Simulation summary

Q: What does r²SCAN shifted to the HSE06 gap give for Cs2LiNd(BO3)2 [Pbcm]?
A: The real part of the refractive index for E ∥ a at 589 nm is 1.75, the index of refraction for b-polarized light (589 nm) is 1.73 and the refractive index along the c axis at 589 nm is 1.73.

Q: What does r²SCAN shifted to the HSE06 gap give for NaOsO3 [Pnma]?
A: The real part of the refractive index for E ∥ a at 589 nm is 5.64, the index of refraction for b-polarized light (589 nm) is 5.37 and the refractive index along the c axis at 589 nm is 5.47.

Q: What does r²SCAN+rVV10 shifted to the HSE06 gap give for C4O2SCl4 [C2/c]?
A: The refractive index at 589 nm for light polarized at 37° to a is 1.61, the principal refractive index at 589 nm (axis inclined 34° to c) is 1.99 and the index of refraction for b-polarized light (589 nm) is 2.01.

Task: estimate the r²SCAN shifted to the HSE06 gap result for ytterbium(II) borohydride [P42/m].
Answer: RI at 589 nm (polarization ⊥ c) 1.83 and refractive index along the c axis at 589 nm 1.87

Task: estimate the r²SCAN+rVV10 shifted to the HSE06 gap result for K2AcPuTe4 [P2/m].
Answer: refractive index at 589 nm nearly normal to the ab plane 2.31, refractive index at 589 nm for light polarized at 3° to a 2.55 and index of refraction for b-polarized light (589 nm) 2.56

Q: What does r²SCAN+rVV10 shifted to the HSE06 gap give for Ca2Sb2S5 [P21/c]?
A: The refractive index (589 nm, nearly ⊥ bc plane) is 2.85, the index of refraction for b-polarized light (589 nm) is 3.23 and the principal refractive index at 589 nm (axis inclined 6° to c) is 3.30.

Task: estimate the r²SCAN+U shifted to the HSE06 gap result for V2Sb(PO4)3 [C2/c].
Answer: refractive index at 589 nm for light polarized at 5° to a 1.83, index of refraction for b-polarized light (589 nm) 1.84 and refractive index at 589 nm nearly normal to the ab plane 1.95

Q: What does r²SCAN+rVV10 shifted to the HSE06 gap give for CsKZrSe3 [C2/c]?
A: The refractive index (589 nm, nearly ⊥ bc plane) is 2.22, the index of refraction for b-polarized light (589 nm) is 2.47 and the principal refractive index at 589 nm (axis inclined 6° to c) is 2.57.

Task: estimate the r²SCAN+rVV10 shifted to the HSE06 gap result for Rb3CeDy2S6 [C2/m].
Answer: refractive index at 589 nm normal to the ab plane 1.99, refractive index at 589 nm for light polarized at 33° to a 2.08 and refractive index at 589 nm for light polarized at 33° to b 2.08

Q: What does r²SCAN+rVV10 shifted to the HSE06 gap give for CsPt2S3 [R-3m]?
A: The RI at 589 nm (polarization ⊥ c) is 3.34 and the refractive index along the c axis at 589 nm is 2.55.

Task: estimate the r²SCAN+U shifted to the HSE06 gap result for lithium ferrophosphate [Cmcm].
Answer: real part of the refractive index for E ∥ a at 589 nm 1.73, index of refraction for b-polarized light (589 nm) 1.75 and refractive index along the c axis at 589 nm 1.74
Experimentally, LiFePO4 (triphylite, Pnma) has a refractive index of 1.7 (at 589 nm, middle principal value) and a refractive index of 1.695 (at 589 nm, middle principal value).

Task: estimate the r²SCAN+rVV10 shifted to the HSE06 gap result for Rb3Bi3US8 [R-3m].
Answer: RI at 589 nm (polarization ⊥ c) 2.61 and refractive index along the c axis at 589 nm 2.34

Task: estimate the r²SCAN shifted to the HSE06 gap result for SrLa2PtO5 [P4/mbm].
Answer: RI at 589 nm (polarization ⊥ c) 2.25 and refractive index along the c axis at 589 nm 2.28

Q: What does r²SCAN shifted to the HSE06 gap give for neodymium(III) formate [R3m]?
A: The RI at 589 nm (polarization ⊥ c) is 1.72 and the refractive index along the c axis at 589 nm is 1.70.

Q: What does r²SCAN shifted to the HSE06 gap give for KNF6 [R-3m]?
A: The RI at 589 nm (polarization ⊥ c) is 1.56 and the refractive index along the c axis at 589 nm is 1.57.

Q: What does r²SCAN+rVV10 shifted to the HSE06 gap give for CaI2·6H2O [P321]?
A: The RI at 589 nm (polarization ⊥ c) is 1.75 and the refractive index along the c axis at 589 nm is 1.70.